TaRuCoCu in F-43m; r2SCAN; D_calc: 12.62 g/cm³; mean nearest-neighbor separation: 2.585 Å; unit-cell edge length a: 5.971 Å; mean bond length between the Cu site and its 8 nearest neighbours: 2.585 Å
HfTiCu₂Ge₄ in P4mm; r2SCAN; Hf-5d N(EF) per eV per Hf atom: 0.74; Ti-3d N(EF) per eV per Ti atom: 1.16; Cu-3d N(EF) per eV per Cu atom: 0.14; Ge-4s N(EF) per eV per Ge atom: 0.020; Ge-4p N(EF) per eV per Ge atom: 0.25
Ti₃MoC₄ in I4/mmm; r2SCAN; Ti-3d N(EF) per eV per Ti atom: 0.29; Mo-4d N(EF) per eV per Mo atom: 0.65; C-2p N(EF) per eV per C atom: 0.16
K₂Fe(PO₄)₂ in P-3; r2SCAN+U; calculated direct band gap: 0.16 eV
La₂GeS in I4₁/amd; r2SCAN; atomic volume: 28.4 Å^3/atom
BaScGeF in P4/nmm, ε_biax = +1% in the (110) plane; r2SCAN (remark: doubtful); average high-frequency dielectric constant: 7.975; long-wavelength refractive index n∞ averaged over polarisation directions: 2.824
FePtNiSi3 in Pmm2; PBEsol; ΔEf: -0.36 eV/atom
Ag₂CuSiTe₄ in I-42m; r2SCAN-L; DOS within ~0.2 eV of EF: 0.530 states/eV per atom
CrPd₄Cu in P4/mmm; r2SCAN; bulk modulus: 170 GPa
Na₃HoBr₆ in R3; r2SCAN+rVV10 (remark: 4f levels left out); formation energy relative to the convex hull: 6 meV per atom; D_calc: 3.98 g/cm³
CaAu₈Bi₃ in R3m; r2SCAN (remark: metallic, and in good metals electrons carry most of the heat); K/G: 4.31; longitudinal speed of sound: 3.02 km/s; transverse wave speed cT: 1.27 km/s; Debye sound velocity vD: 1.44 km/s; Debye temperature: 154 K; minimal lattice thermal conductivity (k_min): 0.40 W m-1 K-1
Ag₂BeSnS₄ in I-42m, temp. 300 K; r2SCAN; phononic part of the thermal conductivity for heat flow along the crystallographic a axis: 1.3 W m-1 K-1; LTC along the b-axis: 1.3 W m-1 K-1; c-axis phonon thermal conductivity kph: 0.76 W m-1 K-1
C11H6F5NO2 in P-1; r2SCAN+rVV10; principal EFG component Vzz at the N site: -9.55 ×10²¹ V/m²; asymmetry parameter of the electric field gradient at N: 0.20; N quadrupolar coupling constant CQ (absolute value): 4.72 MHz; frequency of the uppermost N NQR line: 3.77 MHz
Al₂Te₂IBr in Cm; r2SCAN+rVV10; average QTAIM charge of Al: 2.08 e; average QTAIM charge of Te: -1.32 e; average QTAIM charge of I: -0.72 e; average QTAIM charge of Br: -0.80 e
Mg₂RuCoSb₂ in C2/c, neutral Ru-on-Sb antisite defect (RuSb), calculated in a cell of 24 atoms; r2SCAN; DOS within ~0.4 eV of EF: 0.520 states/eV per atom; spin polarization around the Fermi energy: 4.52 %; total spin moment per cell: 4.601 μ_B; highest spin magnetic moment among all atomic sites: 1.275 μ_B
NaNiIO₆ in P312, conduction-band electrons; r2SCAN + spin-orbit coupling; Seebeck coefficient at 300 K and a carrier concentration of 1e+18 cm⁻³: -724 μV K⁻¹; Seebeck coefficient at 300 K and a carrier concentration of 1e+19 cm⁻³: -526 μV K⁻¹; Seebeck coefficient at 300 K and a carrier concentration of 1e+20 cm⁻³: -330 μV K⁻¹; Seebeck coefficient at 300 K and a carrier concentration of 1e+21 cm⁻³: -149 μV K⁻¹
PbSnO₄ in I-4; r2SCAN; high-frequency dielectric constant ε∞ (r2SCAN): 3.57
C₇H₇N₅O₂S in P-1; r2SCAN+rVV10; principal EFG component Vzz at the S site: 2.70 ×10²¹ V/m²; asymmetry parameter of the electric field gradient at S: 0.36; S quadrupolar coupling constant CQ (absolute value): 4.53 MHz; frequency of the uppermost S NQR line: 2.32 MHz
NbH₁₀C₄OS₂Cl₃ in P1; r2SCAN+rVV10; formation energy relative to the convex hull: 48 meV per atom; cohesive energy per atom: 4.11 eV/atom; D_calc: 2.05 g/cm³
VMoB₃ in Cmcm; r2SCAN; absorption cross section per unit volume of a small sphere in water from 400 to 700 nm: 14 μm²/μm³; absorption cross section per unit volume of a small sphere in water from 700 to 1350 nm: 3.8 μm²/μm³
Y₁₅WAu₁₆ in Fm-3m, NM calculation; r2SCAN; ΔEf: -0.77 eV/atom
CuAu₃ in Pm-3m, (110) surface plane, terminated by a half layer of CuAu over 2 Au; r2SCAN; surface energy γ: 1.11 J/m^2
w-aluminum nitride, N-site S next to Al-site Ge (SN–GeAl); HSE06; metastable (2+/+) double donor level above the valence band: 3.90 eV; metastable (2+/+) double donor level below the conduction band: 1.69 eV; metastable (+/0) donor level above the valence band: 3.86 eV; metastable (+/0) donor level below the conduction band: 1.74 eV
Ni2Ir in C2/m; r2SCAN; DOS(EF) (with SOC): 1.19 per eV per atom; cohesion energy calculated with SO coupling: 5.13 eV/atom
CuZnAuSiTe₄ in I-4, temperature: 600, bands: hse06, carriers: holes, doping: 19; AMSET without the carriers' screening of phonons (r2SCAN's bands fitted to HSE06's, with spin-orbit coupling); hole mobility at 600 K (AMSET): 71 cm2/V·s; AMSET hole mobility along the second-best axis at 600 K: 65 cm2/V·s; POP share of the total hole scattering rate at 600 K (pure crystal): 92 %; polar optical phonon scattering rate of holes in the pure crystal at 600 K: 44.4 per ps; μp from AMSET at 600 K and 10¹⁹ holes/cm³: 56 cm2/V·s; p-type conductivity at p = 10¹⁹ cm⁻³ and 600 K (AMSET): 90 S/cm
Ba₄Bi₃O₁₀ in I4/mmm; r2SCAN; DOS(EF): 0.15 per eV per atom
LiAg3Br4 in I-42m, Pb substituting for Li, 1 in 4; PBEsol (remark: doubtful: it relaxed to a cell whose proportions differ from the given one's by over 8%); substitution energy E_sub: 3.27 eV
LuV₂O₆ in P-1; r2SCAN+U; K/G: 1.63; longitudinal speed of sound: 5.83 km/s; transverse wave speed cT: 3.39 km/s; Debye sound velocity vD: 3.76 km/s; Debye temperature: 494 K; minimal lattice thermal conductivity (k_min): 1.4 W m-1 K-1
Hf₂CuAs₃ in P-4m2; r2SCAN; unscreened free-carrier plasma energy ħω_p: 4.34 eV; minimum principal-axis bare plasma energy ħω_p,min: 2.46 eV; energy of the lowest plasmon mode: 19.02 eV; solar absorptivity of the opaque material: 47 %; VLT (10 nm film): 28 %; hyperbolic window width: 0.00 eV
NaCuS in P6₃/mmc; PBEsol; electron effective mass m*: 0.09 m0
CsPo in Pbam; PBEsol; Debye temperature from elastic constants: 106.2 K
CoMn(PO₄)₂ in P2₁/m; r2SCAN+U; shear modulus μ: 48.1 GPa; Young modulus: 116 GPa; Poisson ratio: 0.21; D_calc: 3.77 g/cm³; K: 66.6 GPa; universal anisotropy index (5G_V/GR + KV/KR − 6): 0.94